Compound; Symmetry; Functional; Result
Pt7Ge2B2; Cmmm; DFT (r2SCAN); resistivity times mean free path along worst axis 22.3 ×10⁻¹⁶ Ω m²
Cr4AlSiC2; No. 187; DFT (r2SCAN); resistivity times mean free path along worst axis 78.5 ×10⁻¹⁶ Ω m²
UFeB4; No. 55; DFT (r2SCAN); "resistivity times mean free path along worst axis 29.4 ×10⁻¹⁶ Ω m²; spin polarisation of current 26 %"
BaNiSn2; No. 166; DFT (r2SCAN); resistivity times mean free path along worst axis 37.9 ×10⁻¹⁶ Ω m²
BaLa5Bi6; No. 12; r²SCAN+rVV10; resistivity times mean free path along worst axis 42.4 ×10⁻¹⁶ Ω m²
Ba2RhCu; No. 160; r²SCAN+rVV10; resistivity times mean free path along worst axis 65.8 ×10⁻¹⁶ Ω m²
Ca2TiPd3As4; P-4m2; DFT (r2SCAN); "resistivity times mean free path along worst axis 410 ×10⁻¹⁶ Ω m²; spin polarisation of current 4 %"
BaZn3Sb3; No. 148; r²SCAN+rVV10; resistivity times mean free path along worst axis 136 ×10⁻¹⁶ Ω m²
α-Ti6Sn5; -; DFT (r2SCAN); resistivity times mean free path along worst axis 59.1 ×10⁻¹⁶ Ω m²
Mg2Ag6Sn; No. 12; DFT (r2SCAN); resistivity times mean free path along worst axis 14.5 ×10⁻¹⁶ Ω m²
Mg8Rh2Pt; C2/m; DFT (r2SCAN); resistivity times mean free path along worst axis 16.1 ×10⁻¹⁶ Ω m²
ordered ScGa2.5Al0.5; No. 55; DFT (r2SCAN); resistivity times mean free path along worst axis 12.2 ×10⁻¹⁶ Ω m²
La2MgAl3; No. 166; DFT (r2SCAN); resistivity times mean free path along worst axis 22.2 ×10⁻¹⁶ Ω m²
BiCu3Se4; No. 31; DFT (r2SCAN); resistivity times mean free path along worst axis 34.0 ×10⁻¹⁶ Ω m²
Sc5TiNi6; Immm; DFT (r2SCAN); resistivity times mean free path along worst axis 11.7 ×10⁻¹⁶ Ω m²
La2CoGaBi; No. 123; r²SCAN+rVV10; resistivity times mean free path along worst axis 24.3 ×10⁻¹⁶ Ω m²
MgV2Rh9; No. 123; DFT (r2SCAN); resistivity times mean free path along worst axis 13.9 ×10⁻¹⁶ Ω m²
LaIr2Sn2; I4/mmm; DFT (r2SCAN); resistivity times mean free path along worst axis 16.4 ×10⁻¹⁶ Ω m²
Ti4C2BiS; No. 187; DFT (r2SCAN); resistivity times mean free path along worst axis 45.6 ×10⁻¹⁶ Ω m²
PaUSbN2; No. 107; DFT (r2SCAN); "resistivity times mean free path along worst axis 961 ×10⁻¹⁶ Ω m²; spin polarisation of current 100 %"
ordered Zr0.25Ti0.75As; No. 156; DFT (r2SCAN); resistivity times mean free path along worst axis 37.9 ×10⁻¹⁶ Ω m²
W3Mo4Cr; No. 123; DFT (r2SCAN); "resistivity times mean free path along worst axis 9.88 ×10⁻¹⁶ Ω m²; spin polarisation of current -11 %"
ordered Hf2.5Ti0.5Ru2; No. 123; DFT (r2SCAN); resistivity times mean free path along worst axis 34.2 ×10⁻¹⁶ Ω m²
Ba2MnPt4Sn3; No. 115; DFT (r2SCAN); resistivity times mean free path along worst axis 138 ×10⁻¹⁶ Ω m²